First-principles data

crystal, symmetry, case, functional, transition level above valence band (0/-1) [eV], transition level below conduction band (0/-1) [eV]
Ag2CdSiTeSe3, Cm, "substitutional nitrogen impurity at the selenium site, site 2a at 0.85 0 0.7", r2SCAN+rVV10 with HSE06 band edges, 0.10, 1.11